First-principles data

* GaNi₆Fe₅ (C2/m): r2SCAN density of states N(E) averaged over approximately EF ± 0.4 eV 0.589 states/eV per atom, spin polarization near the Fermi level -49.89 %, largest local magnetic moment (spin contribution) 3.050 μ_B
* Nb₅B₂As (Fmmm): AM05 density of states N(E) averaged over approximately EF ± 0.4 eV 0.310 states/eV per atom
* Ca4Sn3As5 (Cm): PBEsol density of states N(E) averaged over approximately EF ± 0.4 eV 0.361 states/eV per atom, highest Γ-point phonon frequency of the simulation cell 256.8 cm^-1, mixing energy relative to CaSn₂ and CaAs₂ in the Cmcm structure 12.16 meV atom⁻¹
* MnB2 (C2/m): LDA density of states N(E) averaged over approximately EF ± 0.4 eV 0.619 states/eV per atom
* Cu₃Co₄CaO₁₂ (Im-3), Ti atom occupying a Co lattice site (TiCo), 1 out of 8: TM density of states N(E) averaged over approximately EF ± 0.4 eV 0.483 states/eV per atom, spin polarization near the Fermi level -13.71 %, total spin moment per cell 0.945 μ_B, largest local magnetic moment (spin contribution) 0.143 μ_B
* Mo₄VS₄Se₆ (P3m1): r²SCAN+rVV10 density of states N(E) averaged over approximately EF ± 0.4 eV 0.519 states/eV per atom, spin polarization near the Fermi level 20.10 %, largest local magnetic moment (spin contribution) 1.249 μ_B
* Mn₂BaPSb (I4mm), (110)-layered antiferromagnetic order: MVS density of states N(E) averaged over approximately EF ± 0.4 eV 0.321 states/eV per atom, spin polarization near the Fermi level -16.88 %, largest local magnetic moment (spin contribution) 3.647 μ_B
* GeSi₄C₂ (R3m), +1.5% isotropic strain within the (0001) plane: PBEsol density of states N(E) averaged over approximately EF ± 0.4 eV 0.192 states/eV per atom, average in-plane stress (tensile positive) 2.192 GPa
* V5B2C (I4/mcm), neutral B interstitial, 32-atom cell: AM05 density of states N(E) averaged over approximately EF ± 0.4 eV 0.418 states/eV per atom
* HfZr2Pd4As4 (Pm), +2.25% uniaxial strain along [001], other dimensions held: HSE06 (remark: doubtful: the average over energy may be far from the value at the Fermi level itself, and can even change the other way) density of states N(E) averaged over approximately EF ± 0.4 eV 0.120 states/eV per atom
* Au₂Ir₆TaY₇ (I4mm), dopants on nearby sites: r2SCAN density of states N(E) averaged over approximately EF ± 0.4 eV 0.538 states/eV per atom, pairwise interaction energy ΔE_int (positive = repulsive) -0.690 eV
* TaMo3S4Se4 (P3m1): PBEsol density of states N(E) averaged over approximately EF ± 0.4 eV 0.223 states/eV per atom
* Ca3Pd2Ag (P4/mmm), Mg substituting for Ag, 1 in 4: r²SCAN+SOC density of states N(E) averaged over approximately EF ± 0.4 eV 0.386 states/eV per atom
* TiCr2AlC2 (P63/mmc), +2% uniaxial strain along [0001]: r2SCAN density of states N(E) averaged over approximately EF ± 0.4 eV 0.508 states/eV per atom, spin polarization near the Fermi level 29.03 %, largest local magnetic moment (spin contribution) 1.525 μ_B
* Mg2Pt3Al (Cmmm), Li substituting for Mg (site 3 of 3), 1 in 12: PBEsol density of states N(E) averaged over approximately EF ± 0.4 eV 0.214 states/eV per atom
* AlGa₆AsSb₆ (R3m), external pressure of 2 GPa: r2SCAN density of states N(E) averaged over approximately EF ± 0.4 eV 0.042 states/eV per atom
* CoMo₅Nb₆ (Immm): SOGGA11 density of states N(E) averaged over approximately EF ± 0.4 eV 0.696 states/eV per atom
* Y₄AsSb₂Se (Imma), ordered, space group Imma, 62% unlike pairs: r2SCAN density of states N(E) averaged over approximately EF ± 0.4 eV 0.248 states/eV per atom, configurational energy (P2/m ordering taken as zero) 20.62 meV atom⁻¹
* AlGaNbTi (Pmmm), Pb atom occupying a Ga lattice site (PbGa), 1 out of 8: N12 density of states N(E) averaged over approximately EF ± 0.4 eV 0.588 states/eV per atom
* Magnéli phase V₈O₁₅, under uniaxial strain of +2.25% in the [010] direction, other dimensions fixed: PBEsol density of states N(E) averaged over approximately EF ± 0.4 eV 0.542 states/eV per atom, spin polarization near the Fermi level 74.11 %, largest local magnetic moment (spin contribution) 1.128 μ_B, strain energy per atom 5.900 meV atom⁻¹, uniaxial stress (tension positive) 8.357 GPa
* Sn₄Ir₄Sr₃ (I-42m), neutral Sn vacancy (VSn), supercell size: 33 atoms: MS-PBEl density of states N(E) averaged over approximately EF ± 0.4 eV 0.539 states/eV per atom
* Ba3Sr2Al5Sn (P-6m2), neutral Sr vacancy, 33-atom cell: r2SCAN density of states N(E) averaged over approximately EF ± 0.4 eV 0.450 states/eV per atom
* ZnCaGe (P6₃/mmc), neutral Ca vacancy (VCa), supercell size: 24 atoms: PBEsol density of states N(E) averaged over approximately EF ± 0.4 eV 0.375 states/eV per atom
* W2NiCuAl4 (Pmmm): PBEsol density of states N(E) averaged over approximately EF ± 0.4 eV 0.480 states/eV per atom
* Cu₂AuMg (P4/mmm), neutral Au vacancy (VAu), supercell size: 32 atoms: r²SCAN-L density of states N(E) averaged over approximately EF ± 0.4 eV 0.302 states/eV per atom
* ZrNb₄S₉Te (P3m1): HSE03 density of states N(E) averaged over approximately EF ± 0.4 eV 0.455 states/eV per atom
* Rh₂BaGeAs (Fmm2): PBEsol density of states N(E) averaged over approximately EF ± 0.4 eV 0.496 states/eV per atom, highest Γ-point phonon frequency of the simulation cell 267.9 cm^-1
* FeVTa (Imma): PBEsol density of states N(E) averaged over approximately EF ± 0.4 eV 1.179 states/eV per atom, Hill-averaged shear modulus GH 87.01 GPa, Hill Young's modulus EH 233.7 GPa, Poisson's ratio (Hill) 0.343, polycrystalline longitudinal sound velocity 5.539 km s⁻¹, transverse acoustic velocity vT in polycrystalline form 2.707 km s⁻¹
* MoNbSi₂C₄ (P3m1), In atom occupying a Mo lattice site (InMo), 1 out of 4: HSE06 (remark: doubtful: the average over energy may be far from the value at the Fermi level itself, and can even change the other way) density of states N(E) averaged over approximately EF ± 0.4 eV 0.293 states/eV per atom
* Ti₆NO (P-31c): LDA density of states N(E) averaged over approximately EF ± 0.4 eV 0.757 states/eV per atom
* PdAu9Ag2 (P4/mmm), neutral Au vacancy (site 3 of 4), 24-atom cell: optB86b-vdW density of states N(E) averaged over approximately EF ± 0.4 eV 0.302 states/eV per atom
* TaWRu6 (P4/mmm), neutral Ta vacancy, 32-atom cell: SG4 density of states N(E) averaged over approximately EF ± 0.4 eV 1.146 states/eV per atom